SrSi₂₃ (strontium silicide) [Pm3̄n] by r2SCAN => N(E_F) 0.25 per eV per atom
Ca₂Rh₅ZnSi₂ (calcium rhodium zinc silicide) [P4/mbm] by r2SCAN => formation enthalpy -0.78 eV/atom
Rh-Ir compound Rh₃Ir₅ [I4̄m2] by PET-OMAD-S (machine-learned potential) => bulk modulus K 351 GPa
Y2PdSi3 [Imm2] by r2SCAN => CIELAB lightness L* 73, a* value 0.00, b* (CIELAB color) -2, C*_ab 2
BaPdV₂O₈ (barium palladium vanadium oxide) [P3̄], evaluated at temperature T = 300 K by r2SCAN => ω at 50% κ_ph accumulation (100 nm grains) 79 cm-1, ω at 90% κ_ph accumulation (100 nm grains) 419 cm-1
crystalline WAlC2 on amorphous Al2O3 with 2 O/nm² between them by r2SCAN (remark: a learned potential made the glass) => work function Φ of the detached electrode 4.700 eV, unrelaxed work of adhesion 2.527 J m-2
TiTa₂B₂ (titanium tantalum boride) [P4/mbm] by r2SCAN => cell volume per atom 12.2 Å³/atom
HfZr3Au2 [P4mm], (110) surface, 9.2 Å film by r2SCAN+rVV10+SOC => calculated band gap 0.00 eV
Mn3PdS6 [R-3] by HSE06 => calculated band gap 0.00 eV
LuCuI₄ (lutetium copper iodide) [P3̄] by HSE06 => calculated band gap 2.85 eV
Nb2O2(SO4)3 [Pna21], W on Nb's site, site 4a at 0.06 0.12 0 by r2SCAN with HSE06 band edges => unpaired electron number in the q = +1 state 0.00, unpaired electron number in the q = 0 state 1
Ca5Pd6Ge6 [Im-3m] by r2SCAN => N(E_F) 0.30 per eV per atom
Mg2Pd4InSn [R-3m], (01-18) surface by r2SCAN => E_vac − E_F 4.31 eV
K₃La₃USe₈ (potassium lanthanum uranium selenide) [R3̄m] by r2SCAN+rVV10 => cell volume per atom 33.4 Å³/atom
VNiSi (vanadium nickel silicide) [Pnma], (010) in-plane biaxial strain of -1% by r2SCAN => d_max from Si to its first coordination shell 2.548 Å, out-of-plane strain ε_⊥ for the (010) orientation 1.234 %
SrWO₄ (strontium tungsten oxide) [P4/nbm], point defect Hᵢ by r2SCAN with HSE06 band edges => ZPL (h⁺ capture at q = -1) 3.89 eV, E_rel (h⁺ capture at q = -1) 2.38 eV, emission maximum assuming radiative hole capture by a center of charge -1 1.51 eV, full width at half maximum of the emission band at 300 K for hole capture at charge -1 0.88 eV